Computed values

We ran RPBE on the (10-10) surface of NbS (P-6m2) (remark: on the Nb side of (10−10), next to Nb) and found that its activation barrier E_a for dissociating gaseous CH4 on the surface, calculated with the RPBE functional is 0.81 eV, its CH4 dissociation TS energy (RPBE) is 0.81 eV and its E_ads(dissociated CH4, adjacent fragments, RPBE) is -0.21 eV.